Simulation summary

| Crystal | Space group | Method | N(EF) [per eV per atom] |
|---|---|---|---|
| InGa2Te4 | #111 | r²SCAN+rVV10 | 0.37 |
| Ag3GaAl4 | #31 | r²SCAN | 0.33 |
| MgInGa14 | #38 | r²SCAN | 0.39 |
| Heusler Co2VGa | - | r²SCAN | 0.28 |
| YNiCuAl | #160 | r²SCAN | 0.56 |
| Nb12CuSn3 | #47 | r²SCAN | 1.23 |
| PtAu | #166 | r²SCAN | 0.47 |
| Ni6PdPt12 | R-3 | r²SCAN | 1.10 |